First-principles data

WB2O6 [No. 147] was studied in DFT-HSE06, where its calculated band gap E_g equals 4.08 eV. Within DFT-r2SCAN, PdNa [No. 221] is found to have a calculated band gap E_g of 0.00 eV.